Simulation summary

Task: estimate the PBEsol+DMFT result for ScRu2Sb2 (space group I4/mmm).
Answer: largest lasting magnetic moment of any d shell in the paramagnetic regime 0.055 μB, instantaneous d-shell moment (maximum over sites) 1.418 μB and quasiparticle mass enhancement 1.087